scheelite lutetium orthovanadate (LuVO4); r2SCAN+U, quasi-harmonic to first order, at constant pressure, with the electrons' part, if any; Cp(300 K) from r2SCAN+U: 111.6 J/(mol K)
V₂₅O₃₂ (space group P1); r2SCAN+U, quasi-harmonic to first order, at constant pressure, with the electrons' part, if any; Cp(300 K) from r2SCAN+U: 1100 J/(mol K)